DFT results

| Compound | Symmetry | Method | Calculated band gap with spin-orbit coupling [eV] |
|---|---|---|---|
| AlGa7Sb8 | F-43m, cubic | r2SCAN+rVV10 | 0.37 |